Compound	Symmetry	Functional	Remark	Result
ReOs	Pmma, No. 51	r2SCAN meta-GGA	-	magnetic moment per formula unit 0.00 μB
SrMg2	Fd-3m, No. 227	r2SCAN meta-GGA	-	total magnetic moment 0.00 μB/formula unit
BaVS2H	P4/mmm, No. 123	N12	-	net magnetic moment 0.00 μB/formula unit
Ti3Rh2Cd3	P4/mmm	r2SCAN meta-GGA	the magnetic order is undecided	net moment 0.00 μB/formula unit
CsCo4GaSe6	F222, No. 22	r2SCAN meta-GGA	-	magnetic moment per formula unit 0.00 μB
tetragonal molybdenum monoboride	-	r2SCAN meta-GGA	-	total magnetic moment per formula unit 0.00 μB
PbHo2O2	I4/mmm	HSE06 hybrid DFT	4f moments left out	net magnetic moment per formula unit 0.00 μB
C12H16Br2CuN8	C2/c	r²SCAN+rVV10	-	total magnetic moment per formula unit 1.00 μB
Pb3InPSe3	R3m, No. 160	rev-vdW-DF2	-	net moment 0.00 μB per formula unit
BaCo2GeO6	R-3c	r²SCAN+U	-	net moment 0.00 μB per formula unit
Pd2NiSb	Pmma, No. 51	GGA-PBE	-	total magnetic moment 0.00 μB/formula unit
FrBaF3	Pnma, No. 62	HSE06 hybrid DFT	-	total magnetic moment per formula unit 0.00 μB
RuCo6	C2/m, No. 12	BEEF-vdW	another spin order may be lower	magnetic moment per formula unit 9.22 μB
NbW2O8	P2_12_12_1, No. 19	r²SCAN+U	the magnetic order is undecided	magnetic moment 0.00 μB/formula unit
Ni5Cd	P4/mmm, No. 123	DFT-LDA	another spin order may be lower	total magnetic moment per formula unit 2.42 μB
Sc3AsSe3	Pm-3m, No. 221	r2SCAN meta-GGA	-	net moment 0.00 μB/formula unit
AcScPuO6	P-31c, No. 163	r²SCAN+U	-	total spin moment per formula unit 2.00 μB
LiAl2Te3I	Cm, No. 8	r²SCAN+rVV10	-	net moment 0.00 μB per formula unit
Mn2CoP	I-4, No. 82	GGA-PBE	another spin order may be lower	total magnetic moment per formula unit 6.10 μB
UPtAs2	P4/nmm, No. 129	GGA-PBEsol	another spin order may be lower	net moment 1.07 μB per formula unit
CaFe2Br6	Pnnm	r²SCAN+U+rVV10	-	magnetic moment 0.00 μB/formula unit
beta-molybdenum diboride	-	GGA-PBEsol	-	total spin moment per formula unit 0.00 μB
KSrTaTcO6	F-43m, No. 216	r²SCAN+rVV10	-	net magnetic moment per formula unit 0.00 μB
FeAg3	Pm-3m, No. 221	GGA-PBEsol	not the ground state	total magnetic moment per formula unit 2.93 μB
Mn2PtNi9	P4/mmm	GGA-PBE	another spin order may be lower	net magnetic moment 12.48 μB/formula unit
YGaC3	P6/mmm, No. 191	r2SCAN meta-GGA	-	magnetic moment 0.00 μB per formula unit
MnPt2Ga	Fm-3m, No. 225	OFR2	another spin order may be lower	net magnetic moment 4.24 μB/formula unit
CaNi4As3	P4/mmm, No. 123	r2SCAN meta-GGA	-	total spin moment per formula unit 0.00 μB
CaLuIr4	F-43m, No. 216	r2SCAN meta-GGA	-	net moment 0.00 μB per formula unit
Mn2Fe4MgZnN2	I4/mmm, No. 139	HSE06 hybrid DFT	another spin order may be lower	magnetic moment per formula unit 16.92 μB
Cs2TeF7	C2/c, No. 15	r2SCAN meta-GGA	-	magnetic moment 0.00 μB/formula unit
Ba5La3Te8	R-3m, No. 166	r2SCAN meta-GGA	-	net moment 0.00 μB per formula unit